DFT results

PtLi2H2 (Immm, no. 71) | r2SCAN with spin–orbit coupling (remark: The undoped crystal's own electrons and holes change the coefficient by 10 μV/K or more up to 10²¹ per cm³ at 300 K, up to 10²¹ at 600 K and up to 10²¹ at 900 K, and the second set's often at heavier doping and lower temperature too. Those values hang on the overlap, and on giving electrons and holes the same relaxation time. r2SCAN can close a real gap. HSE06 gives these bands no gap) | undoped conductivity over relaxation time (c, 300 K) 21 ×10¹⁸ per Ω m s | undoped conductivity over relaxation time (c, 600 K) 20 ×10¹⁸ per Ω m s | undoped conductivity over relaxation time (c, 900 K) 20 ×10¹⁸ per Ω m s
Be2AcLiH8 (P-3, no. 147) | r2SCAN meta-GGA | bulk modulus 23 GPa
ZrYSb (I4/mmm, no. 139) | DFT (PBEsol) | density of states within about 0.4 eV of the Fermi level 0.884 states/eV per atom
La4SiBiSe2 (P2/m) | r2SCAN+rVV10 | elastic constant (C44) 51.5 GPa | elastic constant (C55) 50.0 GPa | elastic constant (C66) 38.4 GPa | elastic constant (C15) -21.2 GPa | elastic constant (C25) 18.5 GPa | elastic constant (C35) 0.6 GPa
niobium pentoxide (P4/n, no. 85) | r2SCAN meta-GGA | bulk modulus 35 GPa
Ti2CF2 (P-3m1), sheet, 1 layer | rVV10 | formation energy -2.3 eV/atom
LaAg3In2 (C2/m) | r2SCAN meta-GGA | states at the Fermi level per eV per atom of its element (La 5d) 0.78 | states at the Fermi level per eV per atom of its element (La 4f) 0.073 | states at the Fermi level per eV per atom of its element (Ag 4d) 0.042 | states at the Fermi level per eV per atom of its element (In 5s) 0.049 | states at the Fermi level per eV per atom of its element (In 5p) 0.38
Ga4Sr (I4/mmm, no. 139) | r2SCAN meta-GGA (remark: metallic, and in good metals electrons carry most of the heat) | electronic thermal conductivity by Wiedemann Franz at 300 K 39 W/(m K) | bulk over shear modulus 1.82 | longitudinal sound speed 4.17 km/s | transverse sound speed 2.35 km/s | mean sound speed 2.61 km/s | Debye temperature 283 K | minimum lattice thermal conductivity 0.65 W/(m K)
HgNa2Te2 (I4/mmm, no. 139) | rMGGAC | median energy of the optical transitions 5.193 eV
Sn2Mg4STe5 (P3m1, no. 156) | PET-MAD-S 1.6 (machine-learned potential) | volume 27 Å³/atom
ZnCu2GeTe2S2 (Fmm2, no. 42) | HSE06+D3 | calculated band gap 0.6 eV
ScCaF5 (Immm, no. 71) | r2SCAN meta-GGA | volume 16 Å³/atom
MgZn4S5 (I-4m2) | r2SCAN meta-GGA | lowest optical phonon at the zone centre (negative if imaginary) 64.03 cm⁻¹ | mean lattice thermal conductivity at 300 K 17.45 W/(m K) | lattice thermal conductivity across the c axis at 300 K 19.70 W/(m K) | mean lattice thermal conductivity at 300 K with a single isotope of each element 18.28 W/(m K)
CrWV (Cmcm, no. 63) | r2SCAN meta-GGA | electrons per atom (filled shells, V 3d) 3.9 | band centre from the Fermi level (filled shells, V 3d) -1.70 eV | electrons per atom (filled shells, W 5d) 5.0 | band centre from the Fermi level (filled shells, W 5d) -2.64 eV | electrons per atom (filled shells, Cr 3d) 5.2 | band centre from the Fermi level (filled shells, Cr 3d) -1.79 eV
V2MgO2F8 (C2/m, no. 12) | PET-OMAD-S+D3(BJ) (machine-learned potential) | bulk modulus 23 GPa
PdYbAs (P-62m, no. 189), pressure: 2 GPa | LAK (remark: doubtful: the pseudopotential, basis or grid may have caused an error) | density of states within about 0.2 eV of the Fermi level 0.479 states/eV per atom
PdSiSe3 (C2/m, no. 12), mobile holes (h⁺) | r2SCAN with spin–orbit coupling (remark: The undoped crystal's own electrons and holes change the coefficient by 10 μV/K or more up to 10¹⁸ per cm³ at 900 K, and the second set's often at heavier doping and lower temperature too. Those values hang on the gap, and on giving electrons and holes the same relaxation time. r2SCAN usually makes a gap too narrow) | Seebeck coefficient at 900 K (doping 1e+18 per cm³) 474 μV/K | Seebeck coefficient at 900 K (doping 1e+19 per cm³) 592 μV/K | Seebeck coefficient at 900 K (doping 1e+20 per cm³) 399 μV/K | Seebeck coefficient at 900 K (doping 1e+21 per cm³) 210 μV/K
cubic Ar(111)/trigonal SrMg2Sb2(0001) | r2SCAN+rVV10 | work of separation 0.15 J/m² | shortest distance across 3.29 Å | interface dipole -0.35 eV
SnCd2S4 (I-4, no. 82) | SOGGA11-X | calculated band gap 4.2 eV
MoKO3F (P21/m, no. 11) | r2SCAN meta-GGA | mean electron effective mass 3.40 m_e
AgMgBa2 (Amm2, no. 38) | r2SCAN meta-GGA | mean Bader charge (Ba) 0.97 e | mean Bader charge (Mg) -0.14 e | mean Bader charge (Ag) -1.80 e
platinum diselenide (P-3m1, no. 164) | r2SCAN+D3 | calculated band gap 0.0 eV; vs observed: PtSe2 (1T, P-3m1): band gap = 0.62 eV (film, bilayer, scanning tunneling spectroscopy)
YCoNi2 (R-3m) | r2SCAN with spin–orbit coupling | spin magnetisation 0.41 T
InSc3S6 (R3, no. 146) | r2SCANh | calculated least direct gap 2.82 eV | calculated band gap with spin-orbit coupling 2.38 eV | density 3.43 g/cm³ | energy above competing phases 44 meV/atom